Computed values

r2SCAN predicts that LaPt$_{3}$Al$_{2}$ in Cmcm has a formation energy of -1.16 eV per atom.
PBEsol predicts that In$_{2}$GeI$_{4}$ in C2/m has a formation energy of -0.54 eV per atom.
rSCAN predicts that Nb2CdC in P63/mmc has a formation energy of -0.45 eV per atom.
r2SCAN predicts that tetragonal NaAcPb₂Se₄ in I4̄m2, #119 has a formation energy of -1.34 eV per atom.
r2SCAN+rVV10 predicts that Ta$_{8}$WOsSb$_{2}$ in Pmm2 has a formation energy of -0.17 eV per atom.
HSE06 gives ZrTi$_{2}$Pt$_{3}$Si$_{3}$ in P3m1 a formation energy of -1.14 eV per atom.
HSE06 predicts that TaAl$_{2}$F$_{8}$ in C2/m (remark: doubtful: it includes the strain energy of another functional's geometry) has a formation energy of -2.80 eV per atom.
r2SCAN predicts that NiRu$_{4}$P$_{3}$ in P6$_{3}$mc has a formation energy of -0.56 eV per atom.
LDA predicts that RuCo$_{4}$Ga$_{3}$ in P4/mmm (remark: doubtful: it includes the strain energy of another functional's geometry) has a formation energy of -0.20 eV per atom.
r2SCAN gives Ba$_{6}$Gd$_{2}$Mo$_{3}$O$_{18}$ in R$\bar{3}$ a formation energy of -2.98 eV per atom.
PET-MAD-S 1.6 (machine-learned potential) gives LuZn$_{2}$ in P6/mmm a formation energy of -0.39 eV per atom.
HSE06 predicts that CuInSeS in Cc has a formation energy of -0.62 eV per atom.